Computed values

crystal	symmetry	functional	remark	magnetic moment per formula unit [μB]
ScVCl6	C2/c	r2SCAN+U+rVV10	-	0.00
orthorhombic BaCo3O5Sr	Amm2	HSE06	doubtful: the cell isn't fully relaxed; another spin order may be lower	5.75